Calculated properties

Within EAM (force field), Ta2PtCu3 (R-3m) is found to have a conventional cell volume (hexagonal axes, Z = 3) of 251.7 Å³ and a volume per atom of 13.98 Å³.
Within HISS, In6P3BiSb2 (P3m1) is found to have a volume of the conventional unit cell of 360.2 Å³ and a number of formula units Z of 1.
Cu3Mg2As (R-3m) was studied in HSE, where its conventional cell volume (hexagonal axes, 18 atoms) equals 274.3 Å³ and its volume per atom equals 15.24 Å³.
CoIrP (P4/nmm) was studied in r²SCAN, where its cell volume V equals 76.92 Å³, its number of atoms in the cell equals 6 and its volume per atom equals 12.82 Å³.
RuCsO3 (P63/mmc) was studied in r²SCAN+rVV10, where its cell volume V (Z = 2) equals 180.3 Å³.
HgSb2SeSCl2 (Cm) was studied in PET-OMat-S (machine-learned potential) (remark: doubtful: it relaxed to a cell whose proportions differ from the given one's by over 8%), where its unit cell volume (14 atoms) equals 441.8 Å³.
Within HSE, Mo7Nb8SbO32 (Fmm2) is found to have a unit-cell volume of 2298 Å³ and a number of atoms in the cell of 192.
HCl (hydrogen chloride) (P213) was studied in r²SCAN+rVV10, where its unit cell volume (Z = 4) equals 147.4 Å³.
InAg2BO4 (I-4) was studied in HSE, where its volume of the conventional unit cell (16 atoms) equals 199.7 Å³.
HfCoNa2F8 (Cmmm) was studied in r²SCAN+U, where its unit cell volume equals 331.2 Å³ and its number of atoms in the cell equals 24.
3R-molybdenum diselenide was studied in GFN1-xTB (tight binding) (remark: doubtful: it relaxed to a cell whose proportions differ from the given one's by over 8%), where its unit-cell volume (hexagonal axes) equals 181.6 Å³ and its number of atoms in the cell equals 9.
Cu2NaRbO4 (Pmmn) was studied in r²SCAN+rVV10, where its volume of the unit cell (16 atoms) equals 245.8 Å³.
Co4CaSrAs4 (C2/m) was studied in GGA-PBEsol, where its unit cell volume equals 330.0 Å³ and its number of atoms in the cell equals 20.
Within r²SCAN, Sc2SbTe (P63/mmc) is found to have a volume of the conventional unit cell (8 atoms) of 204.6 Å³.
Mo3TiS4Se2Te2 (Cm) was studied in r²SCAN+D3(BJ), where its unit cell volume (24 atoms) equals 495.8 Å³.
Ti3Si (Pmmn) was studied in r²SCAN, where its cell volume (Z = 2) equals 123.7 Å³ and its volume per atom equals 15.46 Å³.
Within HSE, Sr2CuO3 (distrontium cuprate) (Immm) is found to have a unit cell volume (12 atoms) of 173.8 Å³.
Within HSE, TaPt5 (C2/m) is found to have a volume of the unit cell of 184.7 Å³ and a number of atoms in the cell of 12.
Within GGA-PBEsol, CdMgB4H16 (Cmm2) is found to have a unit cell volume of 383.8 Å³, a number of atoms in the cell of 44 and a volume per atom of 8.722 Å³.
BiPTe (Pnma) was studied in GGA-PBEsol, where its unit-cell volume (Z = 4) equals 324.3 Å³.
Within r²SCAN, Ga4Y3GdO12 (Pm) is found to have a conventional cell volume (Z = 1) of 220.8 Å³.
BeSrS2 (I-42d) was studied in r²SCAN, where its unit cell volume (Z = 4) equals 324.0 Å³ and its volume per atom equals 20.25 Å³.
Within r²SCAN+SOC, HfW2TiSi4 (Pm) is found to have a cell volume V of 120.0 Å³ and a number of formula units Z of 1.
Within r²SCAN, HfPd2Ag (I4/mmm) is found to have a cell volume of 131.5 Å³ and a number of atoms in the cell of 8.